{"compound": "InMgSr", "space_group": "No. 12", "method": "r2SCAN", "plasma frequency [eV]": 3.37, "rms Fermi velocity [×10⁵ m/s]": 4.96, "resistivity times mean free path [×10⁻¹⁶ Ω m²]": 23.2, "lowest plasma frequency [eV]": 2.63, "highest plasma frequency [eV]": 3.74, "resistivity times mean free path along best axis [×10⁻¹⁶ Ω m²]": 19.2}
{"compound": "Al2Au9Sr", "space_group": "No. 141", "method": "r2SCAN", "plasma frequency [eV]": 4.52, "rms Fermi velocity [×10⁵ m/s]": 6.70, "resistivity times mean free path [×10⁻¹⁶ Ω m²]": 17.5, "lowest plasma frequency [eV]": 4.36, "highest plasma frequency [eV]": 4.84, "resistivity times mean free path along best axis [×10⁻¹⁶ Ω m²]": 15.4}
{"compound": "Al5Ba2Ca3In", "space_group": "No. 187", "method": "r2SCAN", "plasma frequency [eV]": 2.53, "rms Fermi velocity [×10⁵ m/s]": 3.69, "resistivity times mean free path [×10⁻¹⁶ Ω m²]": 30.9, "lowest plasma frequency [eV]": 2.43, "highest plasma frequency [eV]": 2.58, "resistivity times mean free path along best axis [×10⁻¹⁶ Ω m²]": 29.8}
{"compound": "OsV", "space_group": "No. 221", "method": "r2SCAN", "plasma frequency [eV]": 6.71, "rms Fermi velocity [×10⁵ m/s]": 5.57, "resistivity times mean free path [×10⁻¹⁶ Ω m²]": 6.37, "spin polarisation of current [%]": 62}